First-principles data

compound  space group  method  result
SiC  P-6m2, hexagonal  LDA  conventional cell volume 84.44 Å³; number of atoms in the cell 8; volume per atom 10.55 Å³
Mg2PbGeAs4  I-4, tetragonal  r²SCAN0+SOC  unit cell volume 421.2 Å³; number of atoms in the cell 16
BiTeCl  P6_3mc, hexagonal  PBE  cell volume (Z = 2) 224.5 Å³; volume per atom 37.41 Å³
Mo6PtGa  Pm-3, cubic  BEEF-vdW  unit cell volume (8 atoms) 124.9 Å³
W2N  P6_3/mmc, hexagonal  LDA  volume of the conventional unit cell 70.85 Å³; number of atoms in the cell 6; volume per atom 11.81 Å³
rhombohedral YOF  R-3m  HSE06+D3  volume of the unit cell (hexagonal axes, 18 atoms) 230.4 Å³; volume per atom 12.80 Å³
GdSiTe3  R-3  r²SCAN+rVV10  unit cell volume (hexagonal axes) 1007 Å³; number of formula units Z 6
NaMnSb  P4/nmm  r2SCAN  volume of the conventional unit cell (Z = 2) 158.4 Å³; volume per atom 26.40 Å³